formula & symmetry & theory & result \\
\hline
CaMn₃Ti₄O₁₂ & Im3̄, #204 & r2SCAN & volume of the unit cell 421.6 Å³; number of atoms in the cell 40 \\
BeZnTe₂ & P4̄m2, #115 & PBEsol & volume of the unit cell 99.35 Å³; number of formula units Z 1 \\